Simulation summary

hafnon (HfSiO4), complex formed by Si-site P and O-site N by DFT-HSE06 (remark: N_O–P_Si(-4) has rearranged away from the named sites; some electrons of N_O–P_Si(-4) may be the host's own) => metastable E(3-/4-) - E_VBM 6.06 eV, metastable E_CBM - E(3-/4-) 1.18 eV
PtGeSe3 (C2/m), holes by HSE06 + spin-orbit coupling => S at carrier concentration 1e+18 cm⁻³ and T = 300 K 482 μV K⁻¹, S at carrier concentration 1e+19 cm⁻³ and T = 300 K 286 μV K⁻¹, S at carrier concentration 1e+20 cm⁻³ and T = 300 K 111 μV K⁻¹, S at carrier concentration 1e+21 cm⁻³ and T = 300 K 19 μV K⁻¹
LaRuZn (P2_1/c) by DFT-r2SCAN => L* value 80, a* 2, CIELAB yellow-blue coordinate b* 2, CIELAB chroma C* 3
Ce2AuO2 (I4/mmm) by DFT-r2SCAN (remark: the magnetic order is undecided) => net magnetic moment μ 0.42 μ_B/atom
NbMoS4 in bilayer form by r²SCAN+rVV10 => normal interface stiffness (Knn) 85.5 GPa/nm, tangential stiffness 22.8 GPa/nm, interlayer gap d_gap (nucleus to nucleus) 2.946 Å
SrLa6In5 (Immm) by DFT-r2SCAN => D(EF) 0.85 per eV per atom
TlPuBr4 (C2/m) by r²SCAN+rVV10 shifted to the HSE06 gap => principal refractive index at 589 nm (axis close to the bc-plane normal) 1.88, refractive index along the b axis at 589 nm 1.95, refractive index n for 589 nm light polarised at 5° to the c axis 1.98
Ni3Pt3Sn2 (Pmmm) by DFT-r2SCAN => (ρλ)_max (worst transport axis) 57.6 ×10⁻¹⁶ Ω m²
YCu2ScO2Se2 (P4mm) by DFT-r2SCAN => mh* (ab plane) 0.61 mₑ, hole effective mass along the c axis 2.8 mₑ
CaAg3Rh4O12 (Im-3) by DFT-r2SCAN => reflectance dip wavelength 410 nm, reflectance R(λ_dip) 31 %
K2NbCl6 (P4/mnc) by DFT-HSE06 => clamped-ion dielectric permittivity ε(∞) 3.05, RI 1.75, birefringence 0.018, electronic zero-frequency reflectivity R(0) 0.074, optical polarizability 23.0 Å³ per formula unit
LuSiO (R-3m) by DFT-PBEsol => average volume per atom 16.0 Å³/atom
CrRuRh2 (I4/mmm) by DFT-r2SCAN => D(EF) 0.65 per eV per atom
Mg2GaGe (P21/m) by DFT-r2SCAN => shear modulus 33.8 GPa, elastic modulus 85.1 GPa, Poisson's ratio 0.26, density 4.02 g/cm³, bulk modulus B 57.6 GPa, universal anisotropy index A^U 0.93
La6NiGa2 (P-62m) by DFT-r2SCAN => lanthanum 5d density of states at the Fermi energy per eV per lanthanum atom 0.88, lanthanum 4f density of states at the Fermi energy per eV per lanthanum atom 0.11, nickel 3d density of states at the Fermi energy per eV per nickel atom 0.16, gallium 4s density of states at the Fermi energy per eV per gallium atom 0.033, gallium 4p density of states at the Fermi energy per eV per gallium atom 0.52
Y6ZnAl5 (Cmmm) by DFT-r2SCAN => enthalpy of formation -0.44 eV per atom
Ti6Al2C (P4/mmm), with the lattice vectors of Ti6Ga2C by DFT-HSE06 => N(E) within ~0.2 eV of EF 0.609 states/eV per atom
Pt3SeS2 (C2/c) by DFT-r2SCAN => average volume per atom 19.6 Å³/atom
Ca3Pt2Sb3 (Cmcm) by DFT-r2SCAN => density of states at the Fermi level with spin-orbit coupling 0.26 per eV per atom
Zr3Pd2ZnAl3 (P-62m) by DFT-r2SCAN => absorptive part of the interband relative permittivity at 0.5 eV 40, absorptive part of the interband relative permittivity at 0.75 eV 37, absorptive part of the interband relative permittivity at 1 eV 43, absorptive part of the interband relative permittivity at 1.25 eV 47, absorptive part of the interband relative permittivity at 1.5 eV 30, absorptive part of the interband relative permittivity at 2 eV 22
Aurivillius-phase BaBi2Nb2O9 by r²SCAN + spin-orbit coupling => ni(900 K) 2e+15 cm⁻³
Cu2MgO4 (I4_1/a), Cu monovacancy by r²SCAN with HSE06 band edges (remark: further charges may be stable) => ZPL (h⁺ capture at q = +1) 1.27 eV
(116) ScZr2In surface (I4/mmm) by DFT-r2SCAN => surface energy γ 1.65 J/m²
Zr4In2CO (P-3m1) by DFT-r2SCAN (remark: metallic, and in good metals electrons carry most of the heat) => electronic thermal conductivity at 300 K from the Wiedemann–Franz law (PBEsol) 12 W/m·K, B/G 1.89, longitudinal speed of sound 5.57 km s⁻¹, transverse sound velocity 3.10 km s⁻¹, average elastic wave velocity vm 3.45 km s⁻¹, characteristic Debye temperature Θ 393 K, κ_min 0.96 W/m·K
ZrHI3 (Ima2) by r²SCAN+rVV10 => average volume per atom 42.0 Å³/atom
TaV6Mo2 (C2/m) by DFT-r2SCAN => density of states at the Fermi level with spin-orbit coupling 1.18 per eV per atom
Y3AlC3 (Pmma), holes by r²SCAN + spin-orbit coupling (remark: The undoped crystal's own electrons and holes change the coefficient by 10 μV/K or more up to 10²¹ per cm³ at 300 K, up to 10²¹ at 600 K and up to 10²¹ at 900 K, and the second set's often at heavier doping and lower temperature too. Those values, of which some even have their sign reversed, hang on the overlap, and on giving electrons and holes the same relaxation time. r2SCAN can close a real gap. HSE06 gives these bands no gap) => S at carrier concentration 1e+18 cm⁻³ and T = 900 K -2 μV K⁻¹, S at carrier concentration 1e+19 cm⁻³ and T = 900 K -2 μV K⁻¹, S at carrier concentration 1e+21 cm⁻³ and T = 900 K -8 μV K⁻¹
MgTl2SiSe4 (I-42m) by DFT-HSE06 => enthalpy of formation -0.75 eV per atom
CsInBr2 (R-3m) by DFT-r2SCAN => average volume per atom 42.4 Å³/atom
C28H24N2S2 (P-1) by r²SCAN+rVV10 => elastic stiffness C11 20.5 GPa, elastic stiffness C12 7.0 GPa, elastic stiffness C13 10.8 GPa, elastic stiffness C22 23.9 GPa, elastic stiffness C23 9.6 GPa, elastic stiffness C33 16.7 GPa
Mo4RuRh7Co4 (Fmm2) by DFT-PBEsol => average volume per atom 13.0 Å³/atom
La3Au4In4 (Immm) by DFT-r2SCAN => theoretical energy band gap 0.00 eV